Calculated properties

face-centered cubic metallic lead by rev-vdW-DF2 -> bulk modulus B 43 GPa [expt.: bulk modulus = 46 GPa (fcc, 298 K)]
SnTe3 (space group P4/nmm) by DFT-HSE06 -> bulk modulus B 45 GPa
NbZrLaN₃ (space group No. 11) by DFT-r2SCAN -> bulk modulus B 217 GPa
defect chalcopyrite zinc indium telluride by r2SCAN+rVV10 -> bulk modulus B 32 GPa
Zn2(BO3)(OH) (space group P21) by r2SCAN+rVV10 -> bulk modulus B 36 GPa
PtLuF₇ (space group No. 14) by DFT-r2SCAN -> bulk modulus B 62 GPa
K₂PtC₄N₄Cl₂ (space group No. 14) by DFT-r2SCAN -> bulk modulus B 14 GPa
LaY2Rh3C6 (space group C2) by SevenNet-l3i5 (machine-learned potential) -> bulk modulus B 135 GPa